We ran r2SCAN+rVV10 on imiterite Ag2HgS2 and found that its formation enthalpy is -0.17 eV atom⁻¹.
We ran LAK on Na5MgSiP (P-6m2) and found that its formation enthalpy is -0.25 eV atom⁻¹.
When Tl2BaCl4 (I4/mmm) is calculated with GGA-PBEsol, the formation enthalpy is -1.66 eV atom⁻¹.
We ran r2SCAN+rVV10 on Li2Ti2CO2 (R-3m) and found that its formation enthalpy is -2.00 eV atom⁻¹.
We ran r²SCAN on potassium ditungstate (P21/c) and found that its formation enthalpy is -2.40 eV atom⁻¹.
When ZrPtAl (P-62m) is calculated with r²SCAN, the formation enthalpy is -1.14 eV atom⁻¹.
We ran r²SCAN on ZrMnGe (Pnma) and found that its formation enthalpy is -0.71 eV atom⁻¹.
We ran SevenNet-0 (machine-learned potential) on CoNiB (Fmmm) and found that its formation enthalpy is -0.29 eV atom⁻¹.
When LiSc2Cd4Al (P4/mmm) is calculated with GGA-PBEsol, the formation enthalpy is -0.26 eV atom⁻¹.
When Ca2TiO4 (P42/ncm) is calculated with r²SCAN, the formation enthalpy is -3.36 eV atom⁻¹.
When Na3Ca2Ac3S8 (R-3m) is calculated with r²SCAN, the formation enthalpy is -2.17 eV atom⁻¹.
We ran GGA-PBE on BaNi12B6 (R-3m) and found that its formation enthalpy is -0.32 eV atom⁻¹.